formula & space group & system & functional & activation energy of Cu's diffusion in the perfect crystal, in dynamics under a potential corrected by DFT [eV] \\
\hline
K2Cu9S6 & Amm2 & element: Cu, temperature: 600, vacancies: 0 & PET-MAD corrected by r2SCAN, by classical dynamics & 0.18 \\